At the r²SCAN level, ZrCe2Ca3N6 in C2/m shows a formation energy of -1.59 eV atom⁻¹. At the r²SCAN level, LiAg2PCl6 in R3 shows a formation energy of -0.93 eV atom⁻¹.